{"compound": "intermetallic Rh4ZnIn3", "space_group": "P4/mmm", "method": "r²SCAN", "shear elastic modulus [GPa]": 78.2, "modulus of elasticity [GPa]": 205, "Poisson's ratio (μ)": 0.31, "mass density [g/cm³]": 10.9, "bulk modulus B [GPa]": 178, "A_U": 0.19}
{"compound": "Ta2NiSe4S2", "space_group": "C2/m", "method": "r²SCAN+rVV10", "shear elastic modulus [GPa]": 23.1, "modulus of elasticity [GPa]": 59.1, "Poisson's ratio (μ)": 0.28, "mass density [g/cm³]": 7.14, "bulk modulus B [GPa]": 34.0, "A_U": 4.8}